DFT results

Task: estimate the PBEsol result for Ge3SiO8 (Immm).
Answer: volume of the unit cell 445.0 Å³ and number of formula units Z 4